When Ba4Cu3Ga in Pmm2 is calculated with r²SCAN, the 400–700 nm absorption cross section per volume of a sphere in water in the small-particle limit is 28 μm²/μm³ and the 700–1350 nm absorption cross section per volume of a sphere in water in the small-particle limit is 6.7 μm²/μm³. We ran r²SCAN on U2Ni3CuSi4 in P-4m2 and found that its ΔHf is -0.63 eV/atom. When Zr2Ru2C3 in C2/m is calculated with PBE0, the net spin moment is 0.00 Bohr magnetons per atom. When Sc2Ag8Zn in C2/m is calculated with r²SCAN, the occupation n_3d per Sc atom is 1.9, the centre of gravity of the occupied Sc 3d states with respect to the Fermi energy is -2.02 eV, the occupation n_4d per Ag atom is 9.8, the centre of gravity of the occupied Ag 4d states with respect to the Fermi energy is -5.08 eV, the occupation n_3d per Zn atom is 10 and the centre of gravity of the occupied Zn 3d states with respect to the Fermi energy is -7.54 eV.